crystal  symmetry  case  method  result
MgBe2Zn2S5  R3m  -  DFT (r2SCAN)  lowest optical phonon at the zone centre (negative if imaginary) 50.08 cm⁻¹; mean lattice thermal conductivity at 300 K 14.86 W/(m K); lattice thermal conductivity across the c axis at 300 K 18.57 W/(m K); mean lattice thermal conductivity at 300 K with a single isotope of each element 15.50 W/(m K)
cubic MgAuPtAl  F-43m  -  PET-OMat-S (machine-learned potential)  lowest optical phonon at the zone centre (negative if imaginary) 68.64 cm⁻¹
tetragonal AgCd2AlTe4  I-42m  (001) biaxial strain, ε = +3%  DFT (r2SCAN)  lowest optical phonon at the zone centre (negative if imaginary) 33.45 cm⁻¹
monoclinic ordered InP0.4As0.4Sb0.2  Cm  -  PET-OMAD-S (machine-learned potential)  lowest optical phonon at the zone centre (negative if imaginary) 39.89 cm⁻¹
rhombohedral PbGeSi3  R3m  with the lattice vectors of SnGeSi3  PET-OMat-S (machine-learned potential)  lowest optical phonon at the zone centre (negative if imaginary) 23.08 cm⁻¹
ZnGePAs  R3m  at 4 GPa  DFT (r2SCAN)  lowest optical phonon at the zone centre (negative if imaginary) 66.35 cm⁻¹
Ti4ZnCoN2  Amm2  +2.4% biaxial strain in the (010) plane  PET-OMat-S (machine-learned potential)  lowest optical phonon at the zone centre (negative if imaginary) -30.32 cm⁻¹
rhombohedral TaNbCuAl3  R3m  -  DFT-PBEsol  lowest optical phonon at the zone centre (negative if imaginary) 121.4 cm⁻¹
trigonal Mg3Zn3S4Te2  P3m1  -  DFT-PBEsol  lowest optical phonon at the zone centre (negative if imaginary) 21.99 cm⁻¹; mean lattice thermal conductivity at 300 K 4.101 W/(m K); lattice thermal conductivity across the c axis at 300 K 5.185 W/(m K); mean lattice thermal conductivity at 300 K with a single isotope of each element 4.218 W/(m K)
triclinic H2AlBr5  P1  -  PET-OMat-S+D3(BJ) (machine-learned potential)  lowest optical phonon at the zone centre (negative if imaginary) 30.01 cm⁻¹
tetragonal AgGaAl5  P4/mmm  -  MACE-MPA-0 (machine-learned potential)  lowest optical phonon at the zone centre (negative if imaginary) 75.34 cm⁻¹
monoclinic SiBr2Cl  C2/m  1.5 GPa  DFT (LDA)  lowest optical phonon at the zone centre (negative if imaginary) 44.53 cm⁻¹